{"formula": "CoNiSbI", "sg": "P3m1", "xc": "rev-vdW-DF2", "cell volume V [Å³]": 89.73, "number of formula units Z": 1}
{"formula": "Sr2HfAlO6", "sg": "Fm-3m", "xc": "PBEsol", "cell volume V [Å³]": 490.1, "number of formula units Z": 4}
{"formula": "CGe₈N₃₂Si₇Zn₁₆", "sg": "P1", "xc": "r2SCANh", "cell volume V [Å³]": 675.8, "number of formula units Z": 1}
{"formula": "Th2TaVN6", "sg": "P21/c", "xc": "r2SCAN", "cell volume V (20 atoms) [Å³]": 247.0}
{"formula": "S₃SeZr₂", "sg": "Imm2", "xc": "MACE-MPA-0 (machine-learned potential)", "cell volume V [Å³]": 602.6, "number of formula units Z": 4}
{"formula": "InScSr", "sg": "P4/nmm", "xc": "r2SCAN+SOC", "cell volume V [Å³]": 194.0, "number of atoms in the cell": 6}
{"formula": "GeMg₂O₆Zr", "sg": "R3", "xc": "PBE", "cell volume V (hexagonal axes, 30 atoms) [Å³]": 326.8, "volume per atom [Å³]": 10.89}
{"formula": "Ca3Ni2Si2", "sg": "Pbcm", "xc": "r2SCAN", "cell volume V [Å³]": 554.4, "number of atoms in the cell": 28, "volume per atom [Å³]": 19.80}
{"formula": "Al₆Ba₃Ge₂O₁₆", "sg": "P1", "xc": "r2SCAN", "cell volume V (27 atoms) [Å³]": 420.7}
{"formula": "CaPbSnTe₃", "sg": "Imm2", "xc": "r2SCAN", "cell volume V [Å³]": 401.9, "number of formula units Z": 2}
{"formula": "C₂GePTi₄", "sg": "P6̄m2", "xc": "r2SCAN", "cell volume V (Z = 1) [Å³]": 104.0, "volume per atom [Å³]": 13.00}
{"formula": "InO₂Sc", "sg": "R3̄m", "xc": "r2SCAN-L", "cell volume V (hexagonal axes, Z = 3) [Å³]": 184.8}